First-principles data

r²SCAN+U shifted to the HSE06 gap run on NiP₂O₆ (C2/c) finished: long-wavelength refractive index = 1.65, electronic dielectric constant = 2.71, index of refraction at 589 nm = 1.66, birefringence Δn at long wavelengths = 0.024, Δn at 589 nm = 0.025, Abbe coefficient = 73
r²SCAN+rVV10 shifted to the HSE06 gap run on NpBrCl₂ (Cc) finished: long-wavelength refractive index = 1.83, electronic dielectric constant = 3.35, index of refraction at 589 nm = 1.88, birefringence Δn at long wavelengths = 0.120, Δn at 589 nm = 0.153, Abbe coefficient = 21